{"compound": "BaBe3O4", "space_group": "P-62c, #190", "method": "DFT (r2SCAN)", "unit cell volume [Å³]": 172.8, "number of formula units Z": 2}
{"compound": "HfPd2P2", "space_group": "P-3m1, #164", "method": "hybrid DFT (HSE06)", "unit cell volume [Å³]": 81.83, "number of formula units Z": 1}
{"compound": "MgCu2Se2", "space_group": "R-3m", "method": "MACE-MPA-0 (machine-learned potential)", "unit cell volume (hexagonal axes, Z = 3) [Å³]": 276.7}
{"compound": "lithium thiogermanate (Li4GeS4)", "space_group": "Cmcm, #63", "method": "vdW-DF", "unit cell volume (36 atoms) [Å³]": 723.7, "volume per atom [Å³]": 20.10}
{"compound": "BaBe2SiAs", "space_group": "I4mm, #107", "method": "DFT (PBE)", "unit cell volume (10 atoms) [Å³]": 195.3, "volume per atom [Å³]": 19.53}
{"compound": "Sb4Se3Te3", "space_group": "C2/m, #12", "method": "PET-OMat-S+D3(BJ) (machine-learned potential)", "unit cell volume [Å³]": 580.2, "number of formula units Z": 2}
{"compound": "terbium tetraboride (TbB4)", "space_group": "P4/mbm, #127", "method": "revPBE+D3", "unit cell volume (20 atoms) [Å³]": 198.2}
{"compound": "In8W(PF6)7F6", "space_group": "P-1, #2", "method": "DFT (r2SCAN)", "unit cell volume [Å³]": 977.3, "number of atoms in the cell": 64}